Computed values

tetragonal SrCuO$_{2}$, (001) plane strained biaxially by +1.6%, remaining dimensions unchanged; r²SCAN; density of states within about 0.2 eV of the Fermi energy: 0.182 states/eV per atom; average electron speed at the Fermi level: 6.710 10⁵ m/s; elastic strain energy: 7.927 meV per atom; mean biaxial stress (tension positive): 5.793 GPa
CaMn$_{2}$As$_{2}$ (P4/nmm); HSE06 (remark: not the ground state; doubtful: it includes the strain energy of another functional's geometry); formation energy: -0.60 eV per atom
MgCd$_{3}$O$_{4}$ (Cmmm); WC; formation energy: -1.56 eV per atom
Sc2TeSe2 (Immm), Te vacancy; DD-RSH-CAM (remark: further charges may be stable); double donor level (+2/+1) above E$_{v}$: 1.44 eV; double donor level (+2/+1) below E$_{c}$: 0.07 eV; donor level (+1/0) above E$_{v}$: 1.50 eV; donor level (+1/0) below E$_{c}$: 0.02 eV